[r²SCAN] Mg4Te3S [Pmn21]: NLO coefficient d_powder = 2.93 pm/V, d_max for E(2ω) ∥ E(ω) = 4.15 pm/V, Miller's delta = 0.055 pm/V
[r²SCAN+rVV10 with HSE06 band edges] BaGeSiS4 [P21/m], V_S, Wyck. 4f, x/a = 0.29, y/b = 0.5, z/c = 0.59 (remark: further charges may be stable): zero-phonon line (ZPL) for hole capture at q = -1 = 2.83 eV, reorganisation energy λ for hole capture by a centre of charge -1 = 0.92 eV, average phonon energy for hole capture in charge state -1 = 27 meV, lower bound on the Huang–Rhys factor S for hole capture in charge state -1 = 33.7, ΔEb (classical, nonradiative hole capture, q = -1) = 0.98 eV, emission peak energy for radiative hole capture in charge state -1 = 1.90 eV
[r²SCAN] Ba4AgAuO6 [Cmcm], at a temperature of 600 K: median mean free path Λ of thermal energy carriers = 15 nm, median velocity of the phonons responsible for heat conduction = 2.1 km s⁻¹, τ_median of heat-conducting phonons = 5.7 ps
[r²SCAN+rVV10] C8H16Au2N8Zn [C2/m]: C11 = 56.4 GPa, C12 = 10.2 GPa, C13 = 7.9 GPa, C22 = 32.9 GPa, C23 = 10.0 GPa, C33 = 16.5 GPa
[r²SCAN] Ba2In3Al4Sn [P-4m2]: bare intraband plasma frequency ħω_p = 4.55 eV, lowest principal unscreened plasma frequency = 1.81 eV, lowest bulk plasmon energy = 11.30 eV, αs (opaque sample) = 38 %, visible light transmittance of a 10 nm film = 15 %, hyperbolic spectral bandwidth Δ(ħω) = 0.17 eV
[r²SCAN+U] Fe3Cr2Ti(PO4)6 [P1]: C24 = -21.3 GPa, C25 = 5.7 GPa, C26 = -23.4 GPa, C34 = -12.5 GPa, C35 = -18.5 GPa, C36 = -1.5 GPa
[r²SCAN] (0 1 1)-oriented BaCuScS3 surface [Cmcm], terminated by Cu over 2 S: perpendicular relaxation of the outermost copper atoms away from the slab's central plane = -0.35 Å
[r²SCAN and PBEsol+U] Y4MnOSe6 [P63mc]: ν of the strongest IR band = 391 cm⁻¹, absolute infrared intensity of the most intense band = 1535 km/mol, combined IR intensity of all vibrational modes = 6289 km/mol, wavenumber of the highest-lying longitudinal polar phonon = 424 cm⁻¹
[r²SCAN+rVV10] Nb3WSe8 [Cm]: shortest W–Se bond length = 2.53 Å, shortest Nb–Se bond length = 2.57 Å
[r²SCAN] V5Cr3 [P4/mmm], +1% uniaxial strain along [110]: reflectance (589 nm) = 57.55 %, real refractive index (589 nm) = 3.929, optical constant k at λ = 589 nm = 3.567, real refractive index (193 nm) = 0.589, optical constant k at λ = 193 nm = 2.425
[HSE] Sr2BN2I [P21/m]: computed band gap = 3.6 eV
[r²SCAN+rVV10] C3H5CuN4S [P21/c]: repeat distance per layer in the bulk = 8.25 Å, minimum interatomic separation between neighbouring layers = 2.26 Å
[r²SCAN] Ta2NbCr [P4/mmm]: abs. cross section per particle volume (small sphere in water, 400–700 nm) = 12 μm²/μm³, abs. cross section per particle volume (small sphere in water, 700–1350 nm) = 4.7 μm²/μm³
[r²SCAN] Ti6N5 [C2/m]: formation energy = -1.9 eV per atom
[r²SCAN+rVV10] C5H4CuN2O4 [P21/c]: dE_g/dP = -52.2 meV/GPa, computed band-gap deformation potential dE_g/d ln V = 1.40 eV, computed dE_g^dir/d ln V = 1.39 eV, logarithmic volume derivative of the magnetic moment = 0.08, inverse volume compressibility = 26.7 GPa
[r²SCAN+U+rVV10] O1-NiO2 [P-3m1]: energy offset between the first and second valence bands = 0.59 eV